First-principles data

DFT-HSE06 run on Ra2YRuO6 (Fm-3m) finished: computed electronic band gap = 2.24 eV
vdW-DF2 run on Ti2SiC (R3m) finished: computed electronic band gap = 0.00 eV
PBEsol+DMFT run on CuCoLa2Ge2 (P-6m2, No. 187) finished: computed electronic band gap = 0.00 eV
DFT-HSE06 run on Ag2MgGeSe4 (I-4, No. 82), [100] axis strained uniaxially by +1.6% finished: computed electronic band gap = 1.58 eV
DFT-r2SCAN run on LuHf2N (Cmmm) finished: computed electronic band gap = 0.00 eV
HSE12s run on Al5Sb3Se3 (Pmm2, No. 25) finished: computed electronic band gap = 1.43 eV
DFT-HSE06 run on C18H24I2 (P-1, No. 2) finished: computed electronic band gap = 4.29 eV
HSE12s+SOC run on Zr2N (I41/amd) finished: computed electronic band gap = 0.00 eV
r2SCAN+U run on Pu7GeCl12 (R-3, No. 148) finished: computed electronic band gap = 0.00 eV
DD-r2SCANH with spin-orbit coupling run on Zr2O5H2 (P2_1/c, No. 14) finished: computed electronic band gap = 6.61 eV
DFT-r2SCAN run on Au3Li2La (P4/mmm, No. 123) (remark: doubtful: the cell isn't fully relaxed) finished: computed electronic band gap = 0.00 eV
DFT-r2SCAN run on NbSc2O5 (P-1, No. 2) finished: computed electronic band gap = 0.51 eV
DFT-HSE06 run on C10H8ClN3O2Zn (P-1) finished: computed electronic band gap = 3.83 eV
DFT-r2SCAN run on Au3RbS2 (P-3m1, No. 164), at the lattice parameters of CsAu3S2 finished: computed electronic band gap = 2.39 eV
DFT (LDA) run on Nb2KRbO6 (Amm2, No. 38), 1/1 superlattice finished: computed electronic band gap = 2.34 eV
DFT-PBEsol run on SnHgCs2S4 (C2, No. 5) finished: computed electronic band gap = 1.68 eV
DFT-HSE06 run on Na4BaAs2 (R-3m) finished: computed electronic band gap = 1.18 eV
r2SCAN+rVV10 run on Ag3Sn5Bi2 (Cmmm) finished: computed electronic band gap = 0.00 eV
HSE06 with spin-orbit coupling run on Zn2CdBeP4 (P2_1, No. 4) finished: computed electronic band gap = 1.22 eV
r2SCAN+rVV10 run on BiAgTlBr6 (P-31c, No. 163) finished: computed electronic band gap = 0.00 eV
DFT-PBEsol run on ordered Sn0.25Si0.75 (P-3m1, No. 164), pressure: 1.5 GPa finished: computed electronic band gap = 0.00 eV
DFT-HSE06 run on RhFeSi2 (P4/mmm, No. 123) finished: computed electronic band gap = 0.00 eV
DFT-HSE06 run on BaAgB3S6 (Cc) finished: computed electronic band gap = 3.32 eV
DFT-PBEsol run on Y2S3 (R-3, No. 148) finished: computed electronic band gap = 2.20 eV [lab value: Y2S3 (monoclinic, P21/m): band gap = 2.58 eV]